Computed values

formula & symmetry & method & remark & magnetic moment [μB per formula unit] \\
\hline
InVO₄ & Cmcm, No. 63 & HSE06 & - & 0.00 \\
MgCoS₂ & P2₁/m, No. 11 & r2SCAN+rVV10 & - & 0.00 \\
Pr₁₂Ni₆Zn & Im-3, No. 204 & r2SCAN & 4f moments left out & 0.00 \\
PbMn₂S₆ & P-31m, No. 162 & HSE06 & not the ground state & 4.19 \\